Computed values

Formula; Space group; System; expt.; Functional; Result
tetragonal ScRuRhSi2; I-4m2; -; -; r²SCAN; "unscreened plasma energy of free electrons 4.97 eV; least unscreened plasma energy over polarisations 4.39 eV; lowest plasmon 18.31 eV; sunlight absorbed by an opaque piece 46 %; daylight through a 10 nm film 28 %; width of hyperbolic range 0.00 eV"
CuMnVS4; Imma; -; -; r²SCAN; volume 17.1 Å³ per atom
orthorhombic CsNdHgSe3; Cmcm; -; density = 6.219 g/cm³ (orthorhombic, 153 K, calculated from X-ray cell); r²SCAN+rVV10; "shear modulus 16.7 GPa; Young's modulus 41.4 GPa; Poisson ratio 0.24; density 6.15 g/cm³; hydrostatic bulk modulus 24.9 GPa; universal anisotropy index 0.98"
orthorhombic CsGeON; Pca21; -; -; r²SCAN; mean electron effective mass 0.35 electron masses
hexagonal Pt4Ge5; P63/mmc; -; -; r²SCAN; "density 11.59 g/cm³; energy above competing phases 133 meV/atom; cohesive energy 4.98 eV/atom; states at Fermi level 0.30 per eV per atom"
Ca2CuAl; Amm2; -; -; r²SCAN; "interband ε2 (0.5 eV) 38; interband ε2 (0.75 eV) 32; interband ε2 (1 eV) 19; interband ε2 (1.25 eV) 15; interband ε2 (1.5 eV) 15; interband ε2 (2 eV) 7.7"
trigonal Sc2C; P-3m1; -; -; r²SCAN; net magnetic moment 0.00 μB per atom
Bi2O2Se; C2/c; interstitial H; -; DD-RSH-CAM; "transition level above valence band (+1/0) 1.65 eV; transition level below conduction band (+1/0) 0.00 eV"